{"compound": "quadruple perovskite SrCu₃Sn₄O₁₂", "method": "r²SCAN", "site moments (Cu) [μB]": 0.68, "site moments (O) [μB]": 0.08}
{"compound": "intermetallic Y₂RhGa₃", "space_group": "P6₃/mmc", "method": "r²SCAN", "site moments (Y) [μB]": 0.10}